Simulation summary

Task: estimate the PBEsol+DMFT result for Pt5CoFe (#160).
Answer: long-time d-shell moment in the paramagnet (maximum over sites) 2.688 Bohr magnetons and maximum short-time (τ = 0) d-shell moment 2.893 Bohr magnetons

Q: What does DFT-r2SCAN give for Sr substituting for K (site 1 of 2) in K3LaBr6 (R-3) (1 in 12)?
A: The substitution energy is 0.76 eV.